Computed values

C₁₁H₁₁ClNO₅Re [Pc] was studied in r2SCAN+rVV10, where its distance between the nearest hydrogen and carbon atoms equals 1.08 Å, its distance between the nearest carbon and oxygen atoms equals 1.16 Å, its distance between the nearest nitrogen and carbon atoms equals 1.34 Å, its distance between the nearest rhenium and carbon atoms equals 1.87 Å and its distance between the nearest rhenium and chlorine atoms equals 2.49 Å.

Within r2SCAN, Ag6TeO6 [R-3] is found to have a distance between the nearest tellurium and oxygen atoms of 1.95 Å and a distance between the nearest silver and oxygen atoms of 2.17 Å.

Zr₃Ti₃N [Fd-3m] was studied in r2SCAN, where its distance between the nearest zirconium and nitrogen atoms equals 2.32 Å and its first-neighbor distance r(Ti–Ti) equals 2.70 Å.

Ni₁₂In₃Sb [P4/mmm] was studied in r2SCAN, where its first-neighbor distance r(Ni–Ni) equals 2.59 Å, its distance between the nearest nickel and antimony atoms equals 2.59 Å and its distance between the nearest nickel and indium atoms equals 2.61 Å.

Within r2SCAN+rVV10, Cs₈Au₃Cl₄ [C2/m] is found to have a distance between the nearest cesium and chlorine atoms of 3.43 Å and a distance between the nearest cesium and gold atoms of 3.51 Å.

Ca2InGa6 [P-3m1] was studied in r2SCAN, where its first-neighbor distance r(Ga–Ga) equals 2.63 Å, its distance between the nearest indium and gallium atoms equals 2.82 Å and its distance between the nearest calcium and gallium atoms equals 3.25 Å.

Ni2ZrGe [Cmcm] was studied in r2SCAN, where its distance between the nearest nickel and germanium atoms equals 2.41 Å and its distance between the nearest zirconium and germanium atoms equals 2.72 Å.

Within r2SCAN, Sc₄Mg₃Al [R-3m] is found to have a distance between the nearest scandium and aluminum atoms of 2.97 Å and a distance between the nearest scandium and magnesium atoms of 3.01 Å.

NiIrVS₄ [Imma] was studied in r2SCAN, where its distance between the nearest nickel and sulfur atoms equals 2.21 Å, its distance between the nearest iridium and sulfur atoms equals 2.38 Å and its distance between the nearest vanadium and sulfur atoms equals 2.39 Å.

Ca₄CoO₆ [R-3c] was studied in r2SCAN+U, where its distance between the nearest cobalt and oxygen atoms equals 1.92 Å and its distance between the nearest calcium and oxygen atoms equals 2.28 Å.

Rb2NpBr6 [P4/mnc] was studied in r2SCAN+U, where its distance between the nearest neptunium and bromine atoms equals 2.76 Å and its distance between the nearest rubidium and bromine atoms equals 3.58 Å.

MgRhIrGe [F-43m] was studied in r2SCAN, where its distance between the nearest magnesium and iridium atoms equals 2.63 Å, its distance between the nearest magnesium and rhodium atoms equals 2.63 Å and its distance between the nearest rhodium and germanium atoms equals 2.63 Å.

Within r2SCAN, SrZn₄Si₂ [Cmmm] is found to have a distance between the nearest zinc and silicon atoms of 2.49 Å and a distance between the nearest strontium and silicon atoms of 3.20 Å.

Within r2SCAN, Ca₂AuGa₇ [P-4m2] is found to have a first-neighbor distance r(Ga–Ga) of 2.46 Å, a distance between the nearest gold and gallium atoms of 2.60 Å and a distance between the nearest calcium and gallium atoms of 3.23 Å.

LaPd₂SnP [P4/nmm] was studied in r2SCAN, where its distance between the nearest palladium and phosphorus atoms equals 2.37 Å, its distance between the nearest palladium and tin atoms equals 2.75 Å and its distance between the nearest lanthanum and phosphorus atoms equals 3.20 Å.

Within r2SCAN+rVV10, ordered Ga₀.₅Al₀.₅Sb [I-42d] is found to have a distance between the nearest gallium and antimony atoms of 2.65 Å and a distance between the nearest aluminum and antimony atoms of 2.66 Å.